Cd3ZnO4 (P-43m), -1% (110) biaxial strain | hybrid DFT (HSE06) | volume per atom 15 Å^3/atom